{"formula": "P-43m Cu3VS4(110) on P63/mmc WS2(0001)", "xc": "r2SCAN+rVV10", "shortest distance across [Å]": 2.18}
{"formula": "face-centered cubic Rh(110) grown on tetragonal CuAlS2(101), coincidence cell 2", "xc": "r2SCAN+rVV10", "shortest distance across [Å]": 2.19, "interface dipole [eV]": -0.866}
{"formula": "hexagonal TaB2(0001) grown on trigonal PtS2(0001)", "xc": "r2SCAN+rVV10", "shortest distance across [Å]": 2.43, "interface dipole [eV]": -0.575}
{"formula": "face-centered cubic Ag(100) grown on ReO3-type ScF3(100)", "xc": "r2SCAN+rVV10", "shortest distance across [Å]": 2.62, "interface dipole [eV]": -0.339}
{"formula": "Fm-3m Pt(111) on P-4m2 InGaAs2(100) [zincblende (110)]", "xc": "r2SCAN+rVV10", "shortest distance across [Å]": 2.34, "interface dipole [eV]": 1.48}
{"formula": "orthorhombic FeB(001) grown on rhombohedral NaNO3(11-20)", "xc": "r2SCAN+rVV10", "shortest distance across [Å]": 1.84, "interface dipole [eV]": -0.48}
{"formula": "P42/mnm IrO2(101) on P21/c ZrO2(110)", "xc": "r2SCAN+rVV10", "shortest distance across [Å]": 2.01, "interface dipole [eV]": 1.11}
{"formula": "tetragonal WSi2(001) grown on tetragonal Sr3Ti2O7(001)", "xc": "r2SCAN+rVV10", "shortest distance across [Å]": 1.65, "interface dipole [eV]": 3.23}
{"formula": "tetragonal Zr9S2(101) grown on trigonal CaMg2As2(0001)", "xc": "r2SCAN+rVV10", "shortest distance across [Å]": 2.65, "interface dipole [eV]": 1.07}
{"formula": "Cmcm SrSn(010) on F-43m GaAs(110)", "xc": "r2SCAN+rVV10", "shortest distance across [Å]": 3.08, "interface dipole [eV]": -2.19}
{"formula": "cubic Co2MnSi(110) grown on cubic SiGe(110)", "xc": "r2SCAN+rVV10", "shortest distance across [Å]": 2.22, "interface dipole [eV]": -0.01}
{"formula": "C2/m TiO(20-1) on P4/nmm AcOBr(001)", "xc": "r2SCAN+rVV10", "shortest distance across [Å]": 2.86, "interface dipole [eV]": 0.09}
{"formula": "hexagonal AuSn(10-11) grown on cubic MnO(100)", "xc": "r2SCAN+rVV10", "shortest distance across [Å]": 2.46}
{"formula": "C49 ZrSi2(010) grown on cubic PbSe(110)", "xc": "r2SCAN+rVV10", "shortest distance across [Å]": 2.65}
{"formula": "bct In(110) grown on hexagonal PbI2(0001)", "xc": "r2SCAN+rVV10", "shortest distance across [Å]": 3.71, "interface dipole [eV]": 0.111}
{"formula": "SiC(110) (F-43m) grown on cuprite Cu2O(110)", "xc": "r2SCAN+rVV10", "shortest distance across [Å]": 1.71}
{"formula": "P4/mmm CoPt(001) on Fm-3m MnS(100)", "xc": "r2SCAN+rVV10", "shortest distance across [Å]": 2.48, "interface dipole [eV]": 1.37}
{"formula": "Pa-3 CuS2(100) on Fm-3m CaSe(100)", "xc": "r2SCAN+rVV10", "shortest distance across [Å]": 2.83, "interface dipole [eV]": 0.758}
{"formula": "trigonal Sb2Te(0001) grown on cubic SiGe(110)", "xc": "r2SCAN+rVV10", "shortest distance across [Å]": 2.61, "interface dipole [eV]": -0.183}
{"formula": "hexagonal Tc(0001) grown on tetragonal ZnF2(101)", "xc": "r2SCAN+rVV10", "shortest distance across [Å]": 2.19, "interface dipole [eV]": -0.756}
{"formula": "cubic TiRu(110) grown on cubic ZrO2(111)", "xc": "r2SCAN+rVV10", "shortest distance across [Å]": 1.94, "interface dipole [eV]": 0.394}
{"formula": "SiO2(001) (P41212) grown on cubic Y2Ti2O7(100)", "xc": "r2SCAN+rVV10", "shortest distance across [Å]": 1.65}
{"formula": "α-V3S(110) grown on cubic InSb(110)", "xc": "r2SCAN+rVV10", "shortest distance across [Å]": 2.68, "interface dipole [eV]": -0.764}
{"formula": "tetragonal Ti4O5(100) grown on h-YInO3(10-10)", "xc": "r2SCAN+rVV10", "shortest distance across [Å]": 1.76, "interface dipole [eV]": -0.49}